1. TiAl3-type Pd3Ta: r2SCAN-L net magnetic moment 0.00 μB per formula unit
2. V4Se3S5 in Cm, no. 8: OFR2 (remark: another spin order may be lower) net magnetic moment 3.67 μB per formula unit
3. Al7ZnSc3Ge in Pmmm, no. 47: DFT-r2SCAN net magnetic moment 0.00 μB per formula unit
4. V5Al17 in I4/mmm: DFT-r2SCAN net magnetic moment 0.00 μB per formula unit
5. Rb3MnO4 in I-42m: mBEEF (remark: other calculations of this phase find no net moment) net magnetic moment 2.0 μB per formula unit
6. Al4Pt2Li in R-3m, no. 166: DFT-r2SCAN net magnetic moment 0.00 μB per formula unit
7. Ni5PdPtMn in Pmmm, no. 47: DFT-PBE (remark: another spin order may be lower) net magnetic moment 6.63 μB per formula unit
8. AuAgCl2F2 in P2_1/c, no. 14: optB86b-vdW net magnetic moment 0.00 μB per formula unit
9. AlMnWMo in F-43m, no. 216: DFT-r2SCAN (remark: another spin order may be lower) net magnetic moment 3.75 μB per formula unit
10. CsCl-type GaRu: DFT (LDA) net magnetic moment 0.00 μB per formula unit
11. Pb2Zr7Sc4B20 in P-6m2, no. 187: DFT-r2SCAN net magnetic moment 0.00 μB per formula unit
12. Magnéli phase Ti4O7: DFT-r2SCAN net magnetic moment 0.00 μB per formula unit
13. AuCAs in P-1, no. 2: r2SCAN+rVV10 net magnetic moment 0.00 μB per formula unit
14. Na7SbS6 in R3, no. 146: DFT-r2SCAN net magnetic moment 0.00 μB per formula unit
15. Mn3N in P6_322, no. 182: DFT-HSE06 (remark: not the ground state) net magnetic moment 12.03 μB per formula unit
16. Sn2Sc6B in Fm-3m, no. 225: DFT-r2SCAN net magnetic moment 2.27 μB per formula unit
17. Ga2AlTiO6 in R3, no. 146: DFT-r2SCAN (remark: another spin order may be lower) net magnetic moment 1.0 μB per formula unit
18. MnLaGe in P4/nmm, no. 129: DFT-PBEsol (remark: other calculations of this phase find no net moment) net magnetic moment 1.83 μB per formula unit
19. Cu3NiCo in Imm2, no. 44: rMS-RPBEl (remark: another spin order may be lower) net magnetic moment 2.26 μB per formula unit
20. MnCu4S5 in I-4, no. 82: DFT-r2SCAN net magnetic moment 0.00 μB per formula unit
21. TiZrHfSi4SbSe in Pmm2, no. 25: DFT-r2SCAN net magnetic moment 0.00 μB per formula unit
22. Nb4As3 in Cmcm: DFT-r2SCAN net magnetic moment 0.00 μB per formula unit
23. VScSr2O6 in C2/m, no. 12: DFT-PBEsol net magnetic moment 0.00 μB per formula unit
24. Hg2Hf3B5 in P-3m1, no. 164: DFT-r2SCAN net magnetic moment 0.00 μB per formula unit